First-principles data

r²SCAN gives tetragonal CuPt₂ScLa (I4̄m2) a reflectance dip wavelength of 480 nm and a reflectivity at the dip of 38 %. r2SCAN+rVV10 gives trigonal La₃PSe₂ (P3̄m1) a reflectance dip wavelength of 640 nm and a reflectivity at the dip of 10 %. r²SCAN predicts that hexagonal PdRe₃ (P6₃/mmc) has a reflectance dip wavelength of 720 nm and a reflectivity at the dip of 55 %. r²SCAN gives Mg5Sn6 (Immm) a reflectance dip wavelength of 460 nm and a reflectivity at the dip of 41 %. r²SCAN gives cubic AlRu₂Sb (Fm3̄m) a reflectance dip wavelength of 400 nm and a reflectivity at the dip of 43 %. r²SCAN gives L21 CuNi₂Sb a reflectance dip wavelength of 640 nm and a reflectivity at the dip of 26 %. r²SCAN gives tetragonal RhMn₂V (P4/mmm) a reflectance dip wavelength of 600 nm and a reflectivity at the dip of 48 %. r2SCAN+rVV10 predicts that rhombohedral ScPSe₃ (R3̄) has a reflectance dip wavelength of 730 nm and a reflectivity at the dip of 10 %. r²SCAN predicts that orthorhombic Al₂Ga₂NiY (Cmcm) has a reflectance dip wavelength of 540 nm and a reflectivity at the dip of 56 %. r2SCAN+rVV10 predicts that orthorhombic Y₂Te₅ (Cmcm) has a reflectance dip wavelength of 520 nm and a reflectivity at the dip of 24 %. r²SCAN predicts that TbRuB2 (Pnma) has a reflectance dip wavelength of 450 nm and a reflectivity at the dip of 42 %. r²SCAN gives hexagonal SnZrHfN (P6̄m2) a reflectance dip wavelength of 630 nm and a reflectivity at the dip of 51 %. r²SCAN gives tetragonal Al₃Zn₄MgY₂ (P4̄m2) a reflectance dip wavelength of 460 nm and a reflectivity at the dip of 52 %. r2SCAN+rVV10 gives tetragonal PtY₅Te₄ (I4/mmm) a reflectance dip wavelength of 610 nm and a reflectivity at the dip of 19 %. r²SCAN gives orthorhombic Pd₂RhMg₈ (Immm) a reflectance dip wavelength of 480 nm and a reflectivity at the dip of 53 %. r²SCAN predicts that K2CdTl3 (Cm) has a reflectance dip wavelength of 690 nm and a reflectivity at the dip of 45 %. r²SCAN gives tetragonal RhNiCr₂ (P4/mmm) a reflectance dip wavelength of 660 nm and a reflectivity at the dip of 51 %. r²SCAN gives tetragonal AlIr₂TiCa (I4̄m2) a reflectance dip wavelength of 740 nm and a reflectivity at the dip of 44 %. r²SCAN gives cubic SnZnRu₂ (Fm3̄m) a reflectance dip wavelength of 690 nm and a reflectivity at the dip of 27 %. r²SCAN predicts that tetragonal Ir₄HfY₂Si₃ (P4̄m2) has a reflectance dip wavelength of 490 nm and a reflectivity at the dip of 41 %. r²SCAN gives hexagonal Nb₃Sb₂S₆ (P6₃/mcm) a reflectance dip wavelength of 520 nm and a reflectivity at the dip of 36 %. r²SCAN gives hexagonal Al₂Pd₄YLa (P6̄m2) a reflectance dip wavelength of 500 nm and a reflectivity at the dip of 32 %. r²SCAN gives monoclinic Sn₂Zn₄Zr₃ (C2/m) a reflectance dip wavelength of 430 nm and a reflectivity at the dip of 46 %. r²SCAN predicts that Sc3PtZn3Si2 (P-62m) has a reflectance dip wavelength of 510 nm and a reflectivity at the dip of 45 %. r²SCAN gives tetragonal Al₅CrY (P4/mmm) a reflectance dip wavelength of 500 nm and a reflectivity at the dip of 49 %. r²SCAN gives tetragonal copper dialuminide (I4₁/amd) a reflectance dip wavelength of 390 nm and a reflectivity at the dip of 71 %. r²SCAN gives Ca4In3Sn (P4/mmm) a reflectance dip wavelength of 500 nm and a reflectivity at the dip of 51 %. r²SCAN predicts that fluorite-type cobalt disilicide has a reflectance dip wavelength of 600 nm and a reflectivity at the dip of 20 %. r²SCAN predicts that hexagonal Ti₄C₃S (P6₃/mmc) has a reflectance dip wavelength of 500 nm and a reflectivity at the dip of 41 %. r²SCAN predicts that Ca2NiC2 (C2/c) has a reflectance dip wavelength of 660 nm and a reflectivity at the dip of 25 %. r²SCAN gives tetragonal Sn₂Pt₇YP₂ (I4/mmm) a reflectance dip wavelength of 700 nm and a reflectivity at the dip of 50 %. r²SCAN predicts that trigonal Bi₂Rh₄La₃Sb₂ (P3̄m1) has a reflectance dip wavelength of 610 nm and a reflectivity at the dip of 45 %.